compound, symmetry, method, ΔH_f [eV/atom]
CsAs₄O₆I, "P6/mmm, hexagonal", r²SCAN+rVV10, -1.4